{"compound": "Li2CdZrSe4", "space_group": "P2/m", "method": "r2SCAN", "shortest Li–Se bond length [Å]": 2.70, "shortest Zr–Se bond length [Å]": 2.71, "shortest Cd–Se bond length [Å]": 2.76}
{"compound": "Cu₃WO₅", "space_group": "Aem2, #39", "method": "r2SCAN+U", "ΔH_f [eV atom⁻¹]": -1.27}
{"compound": "BaCo(AsO₄)₂", "space_group": "R-3, #148", "method": "HSE06", "maximum magnitude of the atomic-sphere moment μ(Co) [μ_B]": 0.98}
{"compound": "Ag₂HgSnTeSe₃", "space_group": "Cm, #8", "method": "r2SCAN with spin–orbit coupling", "remark": "The undoped crystal's own electrons and holes change the coefficient by 10 μV/K or more up to 10¹⁹ per cm³ at 300 K, up to 10²⁰ at 600 K and up to 10²⁰ at 900 K, and the second set's often at heavier doping and lower temperature too. Those values, of which some even have their sign reversed, hang on the gap, and on giving electrons and holes the same relaxation time. r2SCAN can close a real gap. HSE06 gives these bands a gap of 0.23 eV", "S (undoped, highest-σ direction, 300 K) [uV/K]": 7, "S (undoped, highest-σ direction, 600 K) [uV/K]": 23, "S (undoped, highest-σ direction, 900 K) [uV/K]": 17, "Seebeck coefficient S of the undoped material at 300 K along the axis of second-highest conductivity [uV/K]": -64, "Seebeck coefficient S of the undoped material at 600 K along the axis of second-highest conductivity [uV/K]": -68, "Seebeck coefficient S of the undoped material at 900 K along the axis of second-highest conductivity [uV/K]": -88}
{"compound": "PdAu2Al6", "space_group": "Immm", "method": "r2SCAN", "maximum ρλ over the transport axes [×10⁻¹⁶ Ω m²]": 10.7}
{"compound": "Zr₃CoGa₃", "space_group": "C2/m, #12", "method": "r2SCAN", "Zr-4d N(E_F) per eV per Zr atom": 0.81, "Co-3d N(E_F) per eV per Co atom": 0.60, "Ga-4s N(E_F) per eV per Ga atom": 0.009, "Ga-4p N(E_F) per eV per Ga atom": 0.16}
{"compound": "LaCuSb₂", "space_group": "P4/nmm, #129", "method": "r2SCAN", "plasma frequency [eV]": 4.8, "RMS Fermi speed [×10⁶ m/s]": 0.75, "logarithmic moment ω_ln of the Eliashberg function [meV]": 8.5, "coupling-weighted RMS phonon energy [meV]": 11, "Eliashberg function moment 2∫ω α²F(ω) dω [meV²]": 65, "λ-weighted median phonon energy [meV]": 10}
{"compound": "P63/mmc Hf3Al3C5(0001) on P21/m TiS3(001)", "method": "r2SCAN+rVV10", "shortest interatomic distance across the interface [Å]": 2.30, "potential step due to the interface dipole [eV]": -1.37}
{"compound": "BaUI₆", "space_group": "Cc, #9", "method": "r2SCAN+rVV10", "ΔH_f [eV atom⁻¹]": -1.42}
{"compound": "Zr₂SnC MAX phase", "space_group": "P6₃/mmc, #194", "method": "r2SCAN", "RMS Fermi speed [×10⁶ m/s]": 0.69, "logarithmic moment ω_ln of the Eliashberg function [meV]": 20, "coupling-weighted RMS phonon energy [meV]": 30, "Eliashberg function moment 2∫ω α²F(ω) dω [meV²]": 330, "λ-weighted median phonon energy [meV]": 21, "energy of the highest-frequency phonon mode [meV]": 70}
{"compound": "Ge3Si7", "space_group": "Imm2", "system": "+0.5% uniaxial strain along [010]", "method": "r2SCAN+rVV10", "strain energy per atom [meV per atom]": 0.264, "uniaxial stress σ (positive in tension) [GPa]": 0.816}
{"compound": "LiScSi2O6", "space_group": "C2/c", "system": "(110) surface, ending in O over Sc, from the bulk band edges", "method": "HSE06", "surface ionization energy [eV]": 8.71}